Calculated properties

MgCrPt6 (P4/mmm, No. 123) | r2SCAN | mean Bader charge (Mg) 1.66 e | mean Bader charge (Cr) 1.20 e | mean Bader charge (Pt) -0.48 e
Sr2AlMoO6 (I4/mmm, No. 139), (110) surface plane, outermost layer Sr2O2, subsurface AlMoO4, from the bulk band edges | r2SCAN+U | surface electron affinity 1.8 eV
ZrRhAg2 (I4/mmm, No. 139) | SG4 | lowest optical phonon at the zone centre (negative if imaginary) 120.0 cm⁻¹
YCuO3 (Pbcm, No. 57) | r2SCAN | energy above hull 8 meV/atom | cohesive energy 5.61 eV/atom | density 5.52 g/cm³
ScW6Mo5 (Immm, No. 71) | r2SCAN | nearest neighbours (W–Mo) 2.70 Å | nearest neighbours (Sc–W) 2.78 Å
Cd5Se3Te2 (Cm), As substituting for Te (site 1 of 2), 1 in 6 | PBEsol (remark: doubtful: the moment doesn't fit the electron count, so bands are partly filled on this k-mesh) | net spin moment of the cell 0.518 μB | largest spin moment on one atom 0.077 μB
ThCoGa (P-62m, No. 189) | r2SCAN | plasma energy (a) 2.8 eV | plasma energy (c) 3.8 eV
amorphous Si2N2O, Pb replacing Si (PbSi), site-averaged | HSE06 (remark: this method failed its lab check in oxides; a learned potential made the glass) | transition level above valence band (0/-1) 2.42 eV | transition level below conduction band (0/-1) 2.27 eV | transition level above valence band (-1/-2) 2.02 eV | transition level below conduction band (-1/-2) 2.67 eV | transition level above valence band (0/-2) 2.22 eV | transition level below conduction band (0/-2) 2.47 eV
Ti8CN4 (R-3m, No. 166), (0001) surface plane, outermost layer C, subsurface 4 Ti and, on the other side, outermost layer 4 Ti, subsurface 4 N | r2SCAN | mean surface energy 2.88 J/m² | mean tensile surface stress averaged over directions 1.0 N/m
CoNi3Cu2 (P2/m, No. 10) | MACE-MPA-0 (machine-learned potential) | lowest optical phonon at the zone centre (negative if imaginary) 106.9 cm⁻¹
Ba3CdPu2O9 (P321, No. 150) | r2SCAN+U | energy above hull 0.0 meV/atom | density 7.88 g/cm³
Rb3Ba2US6 (C2/m, No. 12) | r2SCAN+rVV10 | formation energy -1.9 eV per atom
Ca6InSi2 (Immm, No. 71) | r2SCAN | states at the Fermi level 0.48 per eV per atom
CoPdO4 (P21/c, No. 14) | r2SCAN+U | magnetisation 0.21 T | spin polarisation at Fermi level -100 %
La2Pt3SnGe4 (P-4m2, No. 115) | r2SCAN | density 10.3 g/cm³
ThOs4P12 (Im-3) | r2SCAN shifted to the HSE06 gap | refractive index at long wavelengths 4.01 | electronic permittivity 16.1 | refractive index at 589 nm 5.14 | onset of direct absorption at 1 per μm 1.73 eV | calculated onset above band gap 1.02 eV | onset of direct absorption at 10 per μm 2.10 eV
Tl2TiSi3O9 (P63/m) | r2SCAN | calculated band gap 3.3 eV
SrCu3Rh4O12 (Im-3, No. 204) | r2SCAN+U | interband ε2 (3 eV) 8.8 | interband ε2 (5 eV) 5.6
CaAl2Ge2O8 (P-3, No. 147), hole carriers | r2SCAN+SOC (remark: The holes are so heavy that they may hop rather than move in bands, which the calculation assumes) | Seebeck coefficient at 900 K (doping 1e+18 per cm³) 866 μV/K | Seebeck coefficient at 900 K (doping 1e+19 per cm³) 668 μV/K | Seebeck coefficient at 900 K (doping 1e+20 per cm³) 469 μV/K | Seebeck coefficient at 900 K (doping 1e+21 per cm³) 272 μV/K
LiBS2O8 (Pc, No. 7), (010) surface plane, outermost layer a half layer of O, subsurface O, O, LiO, S, S, B, O, O, O, O, O, O, O, O, B, S, S, LiO, O, O, 2 O and O, from the bulk band edges | HSE06 | surface electron affinity 2.0 eV
body-centered cubic tungsten(111) deposited on hexagonal copper(II) sulfide (0001) | r2SCAN+rVV10 | work of separation 4.02 J/m² | shortest distance across 2.27 Å | contact potential 0.57 eV
Fe5Ir6Ga (C2/m, No. 12) | PBEsol (remark: not the ground state) | density 16.31 g/cm³ | mean distance to the nearest neighbour 2.561 Å | lattice constant a 12.84 Å | lattice constant b 5.352 Å | lattice constant c 4.457 Å | β of the conventional cell 93.17 °
InAl2Sb3 (Cc, No. 9), XPS Sb 3d5/2 signal | HSE06 | binding energy from the valence band top 524.63 eV
Ti4IrRh (P4/mmm, No. 123), (110) surface plane, 8.6 Å thin film | PBEsol | work function 4.2 eV
Ba4Mg3In (P4/mmm, No. 123) | r2SCAN | absorption of a small sphere in water (400 to 700 nm) 30 μm²/μm³ | absorption of a small sphere in water (700 to 1350 nm) 9.5 μm²/μm³
SrHfO3 (Pnma), Ce on Sr's site | r2SCAN with HSE06 band edges (remark: further charges may be stable) | unpaired electrons (charge +2) 0.00 | unpaired electrons (charge +1) 1 | unpaired electrons (charge 0) 2
Ti3CN2 (P-3m1, No. 164) | r2SCAN | density 5.24 g/cm³ | energy above competing phases 11 meV/atom | cohesive energy 6.85 eV/atom | states at Fermi level 0.37 per eV per atom
CdZn5S5Se (R3, No. 146), neutral Se-on-Zn antisite defect (SeZn) (site 2 of 3), 24-atom cell, chemical potentials of the pure elements | r2SCAN | formation energy 3.9 eV
Cu4NiSi2S7 (P1, No. 1), (-111) surface plane, outermost layer S, subsurface Ni, from the bulk band edges | HSE06 | surface ionization energy 6.1 eV
Ge3Sb4 (P-43m, No. 215) | r2SCAN+D4 | density 5.74 g/cm³ | energy above competing phases 123 meV/atom | states at Fermi level 0.10 per eV per atom
ordered Mg0.5Cd0.5S (P-4m2, No. 115), -2.4% biaxial strain parallel to (001) | BLYP | volume 25 Å³ per atom
RbCdTiCl6 (Cc, No. 9) | r2SCAN+U+rVV10 shifted to the HSE06 gap | calculated onset above band gap 0.23 eV | onset of direct absorption at 10 per μm 4.85 eV | direct absorption at 589 nm 0.00 per μm | efficiency of an ideal solar cell 0.5 μm thick by direct absorption 2.4 %